DFT results

K3BAs2 (C2/c), electrons; HSE06 with spin–orbit coupling; Seebeck coefficient at 300 K (doping 1e+18 per cm³): -499 μV/K; Seebeck coefficient at 300 K (doping 1e+19 per cm³): -310 μV/K; Seebeck coefficient at 300 K (doping 1e+20 per cm³): -160 μV/K; Seebeck coefficient at 300 K (doping 1e+21 per cm³): -49 μV/K
ordered Ba₀.₂₅Sr₀.₇₅BiO₃ (P1, #1), hole transport; r2SCAN with spin–orbit coupling (remark: The undoped crystal's own electrons and holes change the coefficient by 10 μV/K or more up to 10¹⁸ per cm³ at 600 K and up to 10¹⁹ at 900 K, and the second set's often at heavier doping and lower temperature too. Those values, of which some even have their sign reversed, hang on the gap, and on giving electrons and holes the same relaxation time. r2SCAN usually makes a gap too narrow. HSE06 gives these bands a gap of 0.96 eV); Seebeck coefficient at 300 K (doping 1e+18 per cm³): 616 μV/K; Seebeck coefficient at 300 K (doping 1e+19 per cm³): 418 μV/K; Seebeck coefficient at 300 K (doping 1e+20 per cm³): 228 μV/K; Seebeck coefficient at 300 K (doping 1e+21 per cm³): 82 μV/K
CdY₂Ge₂ (P4/mbm, #127), hole transport; r2SCAN with spin–orbit coupling (remark: The undoped crystal's own electrons and holes change the coefficient by 10 μV/K or more up to 10²¹ per cm³ at 300 K, up to 10²¹ at 600 K and up to 10²¹ at 900 K, and the second set's often at heavier doping and lower temperature too. Those values, of which some even have their sign reversed, hang on the overlap, and on giving electrons and holes the same relaxation time. r2SCAN can close a real gap. HSE06 gives these bands no gap); Seebeck coefficient at 300 K (doping 1e+18 per cm³): -1 μV/K; Seebeck coefficient at 300 K (doping 1e+19 per cm³): -1 μV/K; Seebeck coefficient at 300 K (doping 1e+20 per cm³): -1 μV/K; Seebeck coefficient at 300 K (doping 1e+21 per cm³): 0 μV/K
olivine-type GaYCaO₄ (Pnma, #62), hole transport; HSE06 with spin–orbit coupling; Seebeck coefficient at 300 K (doping 1e+18 per cm³): 723 μV/K; Seebeck coefficient at 300 K (doping 1e+19 per cm³): 525 μV/K; Seebeck coefficient at 300 K (doping 1e+20 per cm³): 330 μV/K; Seebeck coefficient at 300 K (doping 1e+21 per cm³): 142 μV/K
Cs₂TeO₃ (P321, #150), conduction electrons; HSE06 with spin–orbit coupling; Seebeck coefficient at 300 K (doping 1e+18 per cm³): -605 μV/K; Seebeck coefficient at 300 K (doping 1e+19 per cm³): -408 μV/K; Seebeck coefficient at 300 K (doping 1e+20 per cm³): -220 μV/K; Seebeck coefficient at 300 K (doping 1e+21 per cm³): -83 μV/K
ZrCu₂Te₂Se (C2/m, #12), conduction electrons; HSE06 with spin–orbit coupling; Seebeck coefficient at 300 K (doping 1e+18 per cm³): -510 μV/K; Seebeck coefficient at 300 K (doping 1e+19 per cm³): -313 μV/K; Seebeck coefficient at 300 K (doping 1e+20 per cm³): -132 μV/K
Sr5Sb3F (I4/mcm), electrons; HSE06 with spin–orbit coupling; Seebeck coefficient at 300 K (doping 1e+18 per cm³): -496 μV/K; Seebeck coefficient at 300 K (doping 1e+19 per cm³): -301 μV/K; Seebeck coefficient at 300 K (doping 1e+20 per cm³): -129 μV/K; Seebeck coefficient at 300 K (doping 1e+21 per cm³): -35 μV/K
InF3 (Pm-3m), holes; HSE06 with spin–orbit coupling; Seebeck coefficient at 300 K (doping 1e+18 per cm³): 690 μV/K; Seebeck coefficient at 300 K (doping 1e+19 per cm³): 491 μV/K
La5B4N9 (Pbcm), holes; DFT-HSE06; Seebeck coefficient at 300 K (doping 1e+18 per cm³): 590 μV/K; Seebeck coefficient at 300 K (doping 1e+19 per cm³): 393 μV/K; Seebeck coefficient at 300 K (doping 1e+20 per cm³): 203 μV/K; Seebeck coefficient at 300 K (doping 1e+21 per cm³): 59 μV/K
InAgTe₂ (P-4m2, #115), conduction electrons; HSE06 with spin–orbit coupling; Seebeck coefficient at 300 K (doping 1e+18 per cm³): -164 μV/K; Seebeck coefficient at 300 K (doping 1e+19 per cm³): -56 μV/K; Seebeck coefficient at 300 K (doping 1e+20 per cm³): -48 μV/K
tetragonal Ru2Si3 (P-4c2), holes; HSE06 with spin–orbit coupling; Seebeck coefficient at 300 K (doping 1e+18 per cm³): 377 μV/K; Seebeck coefficient at 300 K (doping 1e+19 per cm³): 190 μV/K; Seebeck coefficient at 300 K (doping 1e+20 per cm³): 57 μV/K; Seebeck coefficient at 300 K (doping 1e+21 per cm³): 38 μV/K
K3VO(CO3)(O2)2 (Cm), holes; r2SCAN with spin–orbit coupling (remark: The holes are so heavy that they may hop rather than move in bands, which the calculation assumes); Seebeck coefficient at 300 K (doping 1e+18 per cm³): 786 μV/K; Seebeck coefficient at 300 K (doping 1e+19 per cm³): 587 μV/K; Seebeck coefficient at 300 K (doping 1e+20 per cm³): 388 μV/K; Seebeck coefficient at 300 K (doping 1e+21 per cm³): 184 μV/K
DyH3 (P-3c1), electrons; r2SCAN with spin–orbit coupling (remark: The undoped crystal's own electrons and holes change the coefficient by 10 μV/K or more up to 10¹⁹ per cm³ at 300 K, up to 10²⁰ at 600 K and up to 10²⁰ at 900 K, and the second set's often at heavier doping and lower temperature too. Those values, of which some even have their sign reversed, hang on the gap, and on giving electrons and holes the same relaxation time. r2SCAN can close a real gap. In the DFT code and without spin-orbit coupling, HSE06 gives these bands a gap of 0.22 eV); Seebeck coefficient at 300 K (doping 1e+18 per cm³): 4 μV/K; Seebeck coefficient at 300 K (doping 1e+19 per cm³): -51 μV/K; Seebeck coefficient at 300 K (doping 1e+20 per cm³): -60 μV/K
SrAg2S2 (P-3m1), electrons; HSE06 with spin–orbit coupling; Seebeck coefficient at 300 K (doping 1e+18 per cm³): -295 μV/K; Seebeck coefficient at 300 K (doping 1e+19 per cm³): -122 μV/K; Seebeck coefficient at 300 K (doping 1e+20 per cm³): -33 μV/K
ordered MgSe₀.₇₅S₀.₂₅ (Pmn2₁, #31), hole transport; HSE06 with spin–orbit coupling; Seebeck coefficient at 300 K (doping 1e+18 per cm³): 560 μV/K; Seebeck coefficient at 300 K (doping 1e+19 per cm³): 365 μV/K; Seebeck coefficient at 300 K (doping 1e+20 per cm³): 192 μV/K; Seebeck coefficient at 300 K (doping 1e+21 per cm³): 64 μV/K
InScF₆ (R-3, #148), hole transport; r2SCAN with spin–orbit coupling (remark: The holes are so heavy that they may hop rather than move in bands, which the calculation assumes); Seebeck coefficient at 300 K (doping 1e+18 per cm³): 831 μV/K; Seebeck coefficient at 300 K (doping 1e+19 per cm³): 633 μV/K; Seebeck coefficient at 300 K (doping 1e+20 per cm³): 435 μV/K; Seebeck coefficient at 300 K (doping 1e+21 per cm³): 240 μV/K